Computed values

At the DFT-r2SCAN level, TiSi2N4 (space group R-3, #148) shows a total spin moment of 0.00 μB per formula unit.